DFT results

According to r2SCAN+rVV10, amorphous Ge9S24Se67 (remark: a learned potential made the glass) has a vibrational specific heat (harmonic, T = 100 K) of 0.244 J/g·K, a vibrational specific heat (harmonic, T = 150 K) of 0.293 J/g·K, a vibrational specific heat (harmonic, T = 200 K) of 0.321 J/g·K, a vibrational specific heat (harmonic, T = 250 K) of 0.337 J/g·K, a vibrational specific heat (harmonic, T = 300 K) of 0.346 J/g·K and a vibrational specific heat (harmonic, T = 400 K) of 0.357 J/g·K. According to r2SCAN+rVV10, amorphous Si0.28C0.72 (2.176 g/cc) (remark: a learned potential made the glass) has a vibrational specific heat (harmonic, T = 500 K) of 1.09 J/g·K and a vibrational specific heat (harmonic, T = 600 K) of 1.19 J/g·K. According to r2SCAN+rVV10, an amorphous solid of 12.5% H, 87.5% Si by atoms, at 2.4 g/cm³ (remark: a learned potential made the glass) has a vibrational specific heat (harmonic, T = 500 K) of 0.881 J/g·K and a vibrational specific heat (harmonic, T = 600 K) of 0.910 J/g·K. At the r2SCAN level, amorphous Ta21W79 (remark: a learned potential made the glass; some cells are partly ordered) shows a vibrational specific heat (harmonic, T = 500 K) of 0.134 J/g·K and a vibrational specific heat (harmonic, T = 600 K) of 0.135 J/g·K. At the r2SCAN+rVV10 level, amorphous B34C66 (2.006 g/cc) (remark: a learned potential made the glass) shows a vibrational specific heat (harmonic, T = 100 K) of 0.176 J/g·K, a vibrational specific heat (harmonic, T = 150 K) of 0.360 J/g·K, a vibrational specific heat (harmonic, T = 200 K) of 0.558 J/g·K, a vibrational specific heat (harmonic, T = 250 K) of 0.751 J/g·K, a vibrational specific heat (harmonic, T = 300 K) of 0.929 J/g·K and a vibrational specific heat (harmonic, T = 400 K) of 1.23 J/g·K. According to r2SCAN+rVV10, amorphous Ge15Sb35Se50 (remark: a learned potential made the glass) has a vibrational specific heat (harmonic, T = 500 K) of 0.264 J/g·K and a vibrational specific heat (harmonic, T = 600 K) of 0.265 J/g·K. At the r2SCAN+rVV10 level, amorphous Al64La18Y18 oxide (remark: a learned potential made the glass) shows a vibrational specific heat (harmonic, T = 500 K) of 0.657 J/g·K and a vibrational specific heat (harmonic, T = 600 K) of 0.684 J/g·K. According to r2SCAN, amorphous B15Co75Fe10 (remark: a learned potential made the glass) has a vibrational specific heat (harmonic, T = 500 K) of 0.461 J/g·K and a vibrational specific heat (harmonic, T = 600 K) of 0.468 J/g·K. According to r2SCAN+rVV10, amorphous Al0.52Si0.3Y0.18OxNy (N/(N+O) = 0.13) (remark: a learned potential made the glass) has a vibrational specific heat (harmonic, T = 500 K) of 0.837 J/g·K and a vibrational specific heat (harmonic, T = 600 K) of 0.882 J/g·K. At the r2SCAN+rVV10 level, amorphous Ge20Sb29Si20Te31 (remark: a learned potential made the glass) shows a vibrational specific heat (harmonic, T = 100 K) of 0.181 J/g·K, a vibrational specific heat (harmonic, T = 150 K) of 0.213 J/g·K, a vibrational specific heat (harmonic, T = 200 K) of 0.231 J/g·K, a vibrational specific heat (harmonic, T = 250 K) of 0.240 J/g·K, a vibrational specific heat (harmonic, T = 300 K) of 0.247 J/g·K and a vibrational specific heat (harmonic, T = 400 K) of 0.253 J/g·K. According to r2SCAN, amorphous W64Fe18P11N7 (remark: a learned potential made the glass; some cells are partly ordered) has a vibrational specific heat (harmonic, T = 500 K) of 0.182 J/g·K and a vibrational specific heat (harmonic, T = 600 K) of 0.184 J/g·K. According to r2SCAN+rVV10, amorphous Ta2O5-BaO-Al2O3 (38.5 mol% Ta2O5 and 15.4 mol% Al2O3, balance BaO) (remark: a learned potential made the glass) has a vibrational specific heat (harmonic, T = 500 K) of 0.377 J/g·K and a vibrational specific heat (harmonic, T = 600 K) of 0.390 J/g·K. At the r2SCAN+rVV10 level, amorphous B2O3-SiO2-Y2O3 (37.4 mol% SiO2 and 13 mol% Y2O3, balance B2O3) (remark: a learned potential made the glass) shows a vibrational specific heat (harmonic, T = 500 K) of 0.927 J/g·K and a vibrational specific heat (harmonic, T = 600 K) of 0.996 J/g·K. According to r2SCAN+rVV10, amorphous SiO2-La2O3-ZrO2 (14.4 mol% ZrO2 and 11.1 mol% La2O3, balance SiO2) (remark: a learned potential made the glass) has a vibrational specific heat (harmonic, T = 500 K) of 0.668 J/g·K and a vibrational specific heat (harmonic, T = 600 K) of 0.704 J/g·K. According to r2SCAN+rVV10, amorphous ZnO-Ga2O3 (25 mol% Ga2O3, balance ZnO) (remark: a learned potential made the glass) has a vibrational specific heat (harmonic, T = 100 K) of 0.228 J/g·K, a vibrational specific heat (harmonic, T = 150 K) of 0.325 J/g·K, a vibrational specific heat (harmonic, T = 200 K) of 0.399 J/g·K, a vibrational specific heat (harmonic, T = 250 K) of 0.454 J/g·K, a vibrational specific heat (harmonic, T = 300 K) of 0.494 J/g·K and a vibrational specific heat (harmonic, T = 400 K) of 0.545 J/g·K. According to r2SCAN, amorphous Co40Fe48P12 (remark: a learned potential made the glass) has a vibrational specific heat (harmonic, T = 500 K) of 0.445 J/g·K and a vibrational specific heat (harmonic, T = 600 K) of 0.449 J/g·K.